Simulation summary

| Formula | Space group | Functional | Result |
|---|---|---|---|
| Ti3CSb | Cmcm | r²SCAN | formation energy relative to the convex hull 0.0 meV atom⁻¹; cohesive energy (E_coh) 5.62 eV per atom; DOS(EF) 0.56 per eV per atom; bare Sommerfeld coefficient 6.55 mJ/(mol K²); volumetric mass density 6.03 g cm⁻³; SOC-corrected formation energy -0.775 eV per atom |
| NiOBr | P4/nmm | r2SCAN+U+rVV10 | formation energy relative to the convex hull 165 meV atom⁻¹; DOS(EF) 0.31 per eV per atom; bare Sommerfeld coefficient 2.19 mJ/(mol K²); volumetric mass density 5.72 g cm⁻³ |
| Cu3Au7 | C2/m | r²SCAN | formation energy relative to the convex hull 19 meV atom⁻¹; cohesive energy (E_coh) 3.59 eV per atom; DOS(EF) 0.27 per eV per atom; bare Sommerfeld coefficient 6.5 mJ/(mol K²); volumetric mass density 16.46 g cm⁻³; SOC-corrected formation energy -0.035 eV per atom |
| Ti3V2B6 | Cmmm | r²SCAN | formation energy relative to the convex hull 11 meV atom⁻¹; cohesive energy (E_coh) 6.46 eV per atom; DOS(EF) 0.40 per eV per atom; bare Sommerfeld coefficient 10.3 mJ/(mol K²); volumetric mass density 4.98 g cm⁻³ |
| La2AgAl4Ge3 | P-4m2, #115 | r²SCAN | formation energy relative to the convex hull 135 meV atom⁻¹; cohesive energy (E_coh) 4.07 eV per atom; DOS(EF) 0.39 per eV per atom; bare Sommerfeld coefficient 9.1 mJ/(mol K²); volumetric mass density 5.69 g cm⁻³ |
| CuMnSe2 | P-42m, #111 | r²SCAN | formation energy relative to the convex hull 57 meV atom⁻¹; cohesive energy (E_coh) 3.57 eV per atom; DOS(EF) 0.40 per eV per atom; bare Sommerfeld coefficient 3.80 mJ/(mol K²); volumetric mass density 5.12 g cm⁻³ |
| Sc8Ru2Zn | Imm2, #44 | r²SCAN | formation energy relative to the convex hull 22 meV atom⁻¹; cohesive energy (E_coh) 4.55 eV per atom; DOS(EF) 0.87 per eV per atom; bare Sommerfeld coefficient 22.4 mJ/(mol K²); volumetric mass density 4.61 g cm⁻³ |
| SrAg4In | F-43m, #216 | r²SCAN | formation energy relative to the convex hull 25 meV atom⁻¹; cohesive energy (E_coh) 2.83 eV per atom; DOS(EF) 0.42 per eV per atom; bare Sommerfeld coefficient 5.94 mJ/(mol K²); volumetric mass density 8.19 g cm⁻³ |
| HfMnCo2Ir2Ga2 | P-4m2, #115 | r²SCAN | formation energy relative to the convex hull 0.0 meV atom⁻¹; cohesive energy (E_coh) 5.43 eV per atom; DOS(EF) 0.22 per eV per atom; bare Sommerfeld coefficient 4.08 mJ/(mol K²); volumetric mass density 13.14 g cm⁻³; SOC-corrected formation energy -0.558 eV per atom |
| Sr2ZnScO5 | Cmc2_1, #36 | r²SCAN | formation energy relative to the convex hull 114 meV atom⁻¹; cohesive energy (E_coh) 5.27 eV per atom; DOS(EF) 0.51 per eV per atom; bare Sommerfeld coefficient 10.80 mJ/(mol K²); volumetric mass density 5.07 g cm⁻³ |
| La2ScIr3Ge4 | P-4m2, #115 | r²SCAN | formation energy relative to the convex hull 86 meV atom⁻¹; cohesive energy (E_coh) 5.75 eV per atom; DOS(EF) 0.57 per eV per atom; bare Sommerfeld coefficient 13.4 mJ/(mol K²); volumetric mass density 10 g cm⁻³; SOC-corrected formation energy -0.865 eV per atom |
| Mn2FeB2 | P4/mbm | r²SCAN | formation energy relative to the convex hull 37 meV atom⁻¹; cohesive energy (E_coh) 5.04 eV per atom; DOS(EF) 0.52 per eV per atom; bare Sommerfeld coefficient 6.15 mJ/(mol K²); volumetric mass density 6.96 g cm⁻³ |
| Ag3AsSe4 | P-43m, #215 | r2SCAN+rVV10 | formation energy relative to the convex hull 92 meV atom⁻¹; cohesive energy (E_coh) 2.95 eV per atom; DOS(EF) 0.32 per eV per atom; bare Sommerfeld coefficient 6.00 mJ/(mol K²); volumetric mass density 5.77 g cm⁻³ |
| YRhGa | Pnma | r²SCAN | formation energy relative to the convex hull 0.0 meV atom⁻¹; cohesive energy (E_coh) 5.08 eV per atom; DOS(EF) 0.66 per eV per atom; bare Sommerfeld coefficient 4.68 mJ/(mol K²); volumetric mass density 7.63 g cm⁻³ |
| Sc3In5 | Cmmm, #65 | r²SCAN | formation energy relative to the convex hull 22 meV atom⁻¹; cohesive energy (E_coh) 3.48 eV per atom; DOS(EF) 0.45 per eV per atom; bare Sommerfeld coefficient 8.40 mJ/(mol K²); volumetric mass density 6.54 g cm⁻³ |
| Cs2Cu2IrO6 | R-3m | r²SCAN | formation energy relative to the convex hull 76 meV atom⁻¹; cohesive energy (E_coh) 4.04 eV per atom; DOS(EF) 0.38 per eV per atom; bare Sommerfeld coefficient 10.0 mJ/(mol K²); volumetric mass density 6.24 g cm⁻³; SOC-corrected formation energy -1.023 eV per atom |